{"compound": "Zn₃S₂Se", "space_group": "P4̄m2", "method": "HSE06", "unit cell volume (12 atoms) [Å³]": 249.0}